Calculations on ScTiSi (space group P4/nmm) with r²SCAN yield a volume of the unit cell of 108.7 Å³, a number of formula units Z of 2 and a volume per atom of 18.12 Å³.
With GGA-PBEsol, we obtain for Mg<sub>3</sub>Hf<sub>4</sub>Zr<sub>2</sub>N<sub>3</sub> (space group P-1) a unit cell volume (Z = 1) of 205.3 Å³.
Calculations on PS3F (space group Pc) with r2SCAN+D3(BJ) yield a cell volume of 222.8 Å³, a number of atoms in the cell of 10 and a volume per atom of 22.28 Å³.
With r²SCAN, we obtain for Y6Rh5Zn (space group Immm) a conventional cell volume of 487.9 Å³ and a number of formula units Z of 2.
Calculations on TiPN<sub>3</sub> (space group Cc) with r²SCAN yield a unit cell volume of 265.4 Å³ and a number of formula units Z of 4.
With rev-vdW-DF2, we obtain for WC-type NbN (space group P-6m2) a cell volume V (Z = 1) of 21.73 Å³.
Calculations on HfTa<sub>6</sub>Mo<sub>5</sub> (space group P4/mmm) with GGA-PBEsol yield a volume of the unit cell (12 atoms) of 202.0 Å³.
Calculations on TaWSe<sub>2</sub>Te<sub>2</sub> (space group P3m1) with PBE+D3(BJ) yield a unit-cell volume (6 atoms) of 136.8 Å³.